DFT results

| Compound | Space group | System | Method | max. power factor/τ (T = 300 K) [×10¹⁰ W/(m K² s)] | max. power factor/τ (T = 600 K) [×10¹⁰ W/(m K² s)] | max. power factor/τ (T = 900 K) [×10¹⁰ W/(m K² s)] |
|---|---|---|---|---|---|---|
| rhombohedral HgAsP | R3m | electron carriers | HSE06 + SOC | 22 | 66 | 110 |